Computed values

Within r²SCAN + spin-orbit coupling, monoclinic Cd2 Mg1 O3 (Cc, no. 9) (remark: The undoped crystal's own electrons and holes change the coefficient by 10 μV/K or more up to 10¹⁸ per cm³ at 900 K, and the second set's often at heavier doping and lower temperature too. Those values hang on the gap, and on giving electrons and holes the same relaxation time. r2SCAN usually makes a gap too narrow. HSE06 gives these bands a gap of 2.01 eV) is found to have a n_i(600 K) of 2.9e+15 per cm³ and a n_i(900 K) of 1.8e+17 per cm³.

trigonal Ca1 Sb2 Zn2 (P3̄m1, no. 164) was studied in r²SCAN + spin-orbit coupling (remark: The undoped crystal's own electrons and holes change the coefficient by 10 μV/K or more up to 10¹⁹ per cm³ at 300 K, up to 10¹⁹ at 600 K and up to 10²⁰ at 900 K, and the second set's often at heavier doping and lower temperature too. Those values, of which some even have their sign reversed, hang on the overlap, and on giving electrons and holes the same relaxation time. r2SCAN can close a real gap. HSE06 gives these bands a gap of 0.27 eV), where its n_i(300 K) equals 4.8e+18 per cm³, its n_i(600 K) equals 1.5e+19 per cm³ and its n_i(900 K) equals 3.3e+19 per cm³.

Within r²SCAN + spin-orbit coupling, orthorhombic Te1 Zn1 (Cmcm, no. 63) (remark: The undoped crystal's own electrons and holes change the coefficient by 10 μV/K or more up to 10²¹ per cm³ at 300 K, up to 10²¹ at 600 K and up to 10²¹ at 900 K, and the second set's often at heavier doping and lower temperature too. Those values hang on the overlap, and on giving electrons and holes the same relaxation time. r2SCAN can close a real gap) is found to have a n_i(300 K) of 1.8e+21 per cm³, a n_i(600 K) of 1.8e+21 per cm³ and a n_i(900 K) of 1.9e+21 per cm³.

Within HSE06 + spin-orbit coupling, tetragonal Ag2 Cd1 Ge1 O4 (I4̄, no. 82) is found to have a n_i(600 K) of 1.2e+16 per cm³ and a n_i(900 K) of 3.4e+17 per cm³.

Within HSE06 + spin-orbit coupling, tetragonal As4 Be1 Cd1 Sn2 (I4̄2m, no. 121) is found to have a n_i(300 K) of 3.8e+13 per cm³, a n_i(600 K) of 5e+16 per cm³ and a n_i(900 K) of 7.7e+17 per cm³.

Within r²SCAN + spin-orbit coupling, half-Heusler DyNiSb (remark: The undoped crystal's own electrons and holes change the coefficient by 10 μV/K or more up to 10¹⁹ per cm³ at 600 K and up to 10²⁰ at 900 K, and the second set's often at heavier doping and lower temperature too. Those values hang on the gap, and on giving electrons and holes the same relaxation time. In the DFT code and without spin-orbit coupling, HSE06 gives these bands a gap of 0.45 eV) is found to have a n_i(300 K) of 1.8e+16 per cm³, a n_i(600 K) of 2.6e+18 per cm³ and a n_i(900 K) of 1.7e+19 per cm³.

hexagonal Ni1 O3 Sr1 (P6₃mc, no. 186) was studied in r²SCAN+U + spin-orbit coupling, where its n_i(900 K) equals 1.3e+16 per cm³.

Within HSE06 + spin-orbit coupling, rhombohedral Al8 C3 N4 (R3̄m, no. 166) is found to have a n_i(300 K) of 6.3e+20 per cm³, a n_i(600 K) of 6.3e+20 per cm³ and a n_i(900 K) of 6.6e+20 per cm³.

Within r²SCAN + spin-orbit coupling, monoclinic Ba1 Cu2 S4 Sn1 (C2, no. 5) (remark: The undoped crystal's own electrons and holes change the coefficient by 10 μV/K or more up to 10¹⁸ per cm³ at 900 K, and the second set's often at heavier doping and lower temperature too. Those values hang on the gap, and on giving electrons and holes the same relaxation time. r2SCAN usually makes a gap too narrow. HSE06 gives these bands a gap of 2.13 eV) is found to have a n_i(900 K) of 8e+16 per cm³.

TbRuAsO (P4/nmm) was studied in HSE06, where its n_i(300 K) equals 1.7e+21 per cm³, its n_i(600 K) equals 1.7e+21 per cm³ and its n_i(900 K) equals 1.7e+21 per cm³.

Within HSE06 + spin-orbit coupling, trigonal C1 Nb2 (P3̄m1, no. 164) is found to have a n_i(300 K) of 1.1e+21 per cm³, a n_i(600 K) of 1.2e+21 per cm³ and a n_i(900 K) of 1.3e+21 per cm³.

orthorhombic Cu2 S1 Se2 Si1 (Cmc2₁, no. 36) was studied in r²SCAN + spin-orbit coupling (remark: The undoped crystal's own electrons and holes change the coefficient by 10 μV/K or more up to 10¹⁸ per cm³ at 900 K, and the second set's often at heavier doping and lower temperature too. Those values hang on the gap, and on giving electrons and holes the same relaxation time. r2SCAN usually makes a gap too narrow. HSE06 gives these bands a gap of 1.87 eV), where its n_i(600 K) equals 1.7e+15 per cm³ and its n_i(900 K) equals 1.7e+17 per cm³.